KMoOsO6 [#163] was studied in CHGNet 0.3.0 (machine-learned potential), where its unit cell volume equals 285.1 Å³ and its number of formula units Z equals 2.